Computed values

[r²SCAN+SOC] Mg2Si2As3P (C2), electrons: highest power factor over relaxation time (300 K) = 5.6 ×10¹⁰ W/(m K² s), highest power factor over relaxation time (600 K) = 20 ×10¹⁰ W/(m K² s), highest power factor over relaxation time (900 K) = 41 ×10¹⁰ W/(m K² s)
[r²SCAN+SOC] tetragonal arsenic anhydride, p-type carriers (remark: The holes are so heavy that they may hop rather than move in bands, which the calculation assumes): highest power factor over relaxation time (300 K) = 6.4 ×10¹⁰ W/(m K² s), highest power factor over relaxation time (600 K) = 12 ×10¹⁰ W/(m K² s), highest power factor over relaxation time (900 K) = 14 ×10¹⁰ W/(m K² s)